CoRu<sub>7</sub> (space group P-6m2), 300 K by DFT-r2SCAN (remark: metallic, and in good metals electrons carry most of the heat; the lattice part leaves out scattering by electrons, so may be too high) => a-axis phonon thermal conductivity κ<sub>ph</sub> 17 W m-1 K-1, lattice thermal conductivity along the b axis 17 W m-1 K-1, lattice thermal conductivity along [001] 25 W m-1 K-1
Cu<sub>3</sub>MnSe<sub>4</sub> (space group P-43m) by DFT-HSE06 => calculated band gap 0.00 eV
Sr<sub>6</sub>RhAu (space group C2/m) by r2SCAN+rVV10 => elastic stiffness C46 0.5 GPa
FeI<sub>3</sub>Cl<sub>4</sub> (space group Imm2) by r2SCAN+U+rVV10 => density of states effective mass for electrons 3.1 mₑ, effective density of states in the conduction band at 300 K 1.4e+20 per cm³, CB1–CB2 separation within the CBM spin channel 0.19 eV, valence-band hole effective mass 4.2 mₑ, valence-band density-of-states effective mass 3.5 mₑ, N<sub>V</sub> (300 K) 1.6e+20 per cm³
BaPdTe (space group P6<sub>3</sub>/mmc), yttrium dopant on a barium site, 1 in every 8 substituted by DFT-HSE06 => calculated largest energy gap near the Fermi level 0.348 eV, calculated energy of the lowest unoccupied state relative to the highest occupied state 0.000 eV
CaNiPN (space group P4/nmm) by DFT-r2SCAN => bulk modulus B 131 GPa
ZrRu2Si2 (space group I4/mmm) by DFT (LDA) (remark: doubtful: it includes the strain energy of another functional's geometry) => ΔE<sub>f</sub> -0.77 eV/atom
TaSn2S2Se4 (space group P3m1) by rev-vdW-DF2 => cell volume per atom 23.8 Å^3/atom
A-gadolinium oxide, under biaxial strain of -3.6% in the (10-10) plane by HISS => magnetization M 2.80 μB per atom
NaSH (space group P21/m) by DFT-r2SCAN => cell volume per atom 17.0 Å^3/atom
ScNi<sub>3</sub>H (space group Pm-3m) by DFT-PBEsol => density 7.30 g/cm^3, energy above the lowest-energy combination of other phases 23 meV atom⁻¹, density of states at the Fermi level 0.12 per eV per atom
Co<sub>6</sub>Ag<sub>3</sub>C (space group Fmmm) by DFT-r2SCAN => shear modulus μ 46 GPa, elastic modulus 125 GPa
Mg<sub>3</sub>In<sub>7</sub> (space group C2/m) by DFT-r2SCAN => interband part of Im ε(ω) at a photon energy of 3 eV 4.5, interband part of Im ε(ω) at a photon energy of 5 eV 0.95
Ba3SiS4O (space group R3m), at 2 GPa by DFT-HSE06 => cell volume per atom 26.8 Å^3/atom
CoRh2 (space group Cm) by DFT-r2SCAN => ΔE<sub>f</sub> 0.02 eV/atom
NaGaF<sub>4</sub> (space group Pbcn) by DFT-HSE06 => calculated band gap 7.88 eV